- C14H10Br2Cu2N4 (space group P21/c): r2SCAN+rVV10 number of 3d electrons per copper atom in filled states 9.7, VBM-referenced center of mass of the occupied Cu 3d partial DOS -1.01 eV, number of 2p electrons per carbon atom in filled states 2.6, VBM-referenced center of mass of the occupied C 2p partial DOS -6.18 eV, number of 2p electrons per nitrogen atom in filled states 3.1, VBM-referenced center of mass of the occupied N 2p partial DOS -6.00 eV
- Nb6Sb2H (space group P-4m2): r2SCAN meta-GGA magnetic moment 0.00 μB per atom
- amorphous Si0.6B0.4O0.72N0.72 on 4H-SiC: r2SCAN with hybrid band edges (remark: a learned potential made the glass) hole injection barrier 0.608 eV
- RbAg2F3 (space group Pmmn): r2SCAN shifted to the HSE06 gap long-wavelength index of refraction 1.70, optical dielectric constant 2.88, n at 589 nm 1.73, long-wavelength Δn 0.032, birefringence at 589 nm 0.045, direct-transition absorption onset at α = 1 × 10⁴ cm⁻¹ 3.44 eV
- BaAg2SnTeSe3 (space group P1): r2SCAN+rVV10 and r2SCAN highest electromechanical coupling k² in the thickness-shear mode 4.4 %, thin-film piezo coefficient e31f (max.) 0.46 C/m², largest piezoelectric energy harvesting (PEH) figure of merit 1.8 GPa
- HgLaOP (space group P4/nmm): MACE-MPA-0 (machine-learned potential) wavenumber of the lowest-lying optical phonon at the Brillouin zone centre (negative if imaginary) 33.83 cm⁻¹
- CaCoF5 (space group P21/c): HSE06 hybrid DFT theoretical lowest direct bandgap 4.22 eV
- N2ScY (space group Pmmn), +1.5% isotropic strain within the (001) plane: r2SCANh theoretical minimum direct band gap 1.058 eV
- Ba2FN (space group R-3m): r2SCAN meta-GGA density 5.57 g/cm3, formation energy ΔE_cp relative to the most competing phases -3 meV/atom, atomisation energy per atom 4.40 eV atom⁻¹
- HgLaRh (space group Cmcm): r2SCAN meta-GGA ω_p 3.50 eV, rms electron group velocity at E_F 4.64 ×10⁵ m/s, bulk resistivity × electron mean free path 19.8 ×10⁻¹⁶ Ω m², smallest principal plasma frequency 3.16 eV, largest intraband plasma frequency 3.85 eV, product of resistivity and electron mean free path along the most favourable axis 17.1 ×10⁻¹⁶ Ω m²
- GeO4Ti (space group I-4m2), temp. 600 K: r2SCAN meta-GGA lattice thermal conductivity κ_L 9.8 W/mK, isotopically pure κ_ph 9.8 W/mK, lattice thermal conductivity including grain-boundary scattering (100 nm grains) 7.0 W/mK, lattice component of thermal diffusivity 2.9 mm²/s, isochoric heat capacity Cv 3.42 MJ/(m³ K), heat-capacity-weighted anharmonic linewidth-to-frequency ratio in percent 3.5
- FeTi4 (space group I4/m): HSE06 hybrid DFT wavenumber of the lowest-lying optical phonon at the Brillouin zone centre (negative if imaginary) -67.11 cm⁻¹